Task: estimate the Boltzmann equation in PET-MAD, on a structure that the potential relaxed and DFT didn't, with S's mass set to 79 result for CuIn2PS2 in I-4m2, No. 119 (temperature: 300, mass of: S, mass: 79.0).
Answer: direction-averaged lattice thermal conductivity κ_lat at room temperature from the phonon BTE with a machine learning potential and one element's atomic mass altered 6.66 W/(m K), largest eigenvalue of the κl tensor at room temperature (Peierls–Boltzmann equation, machine-learned force field, mass of one species rescaled) 7.20 W/(m K), lattice thermal conductivity along the least conductive direction at room temperature (BTE, machine-learned potential, atomic mass of one element changed) 5.58 W/(m K), κ_lat anisotropy (max/min) at room temperature from the phonon BTE using an ML potential, with mass substitution on one element 1.29, isotopically pure κ_lat at room temperature (orientational average, phonon BTE, machine-learned force field, mass substitution on one element) 6.68 W/(m K) and mean relative phonon linewidth at room temperature (BTE, machine-learning potential, one element's mass changed) 3.15 %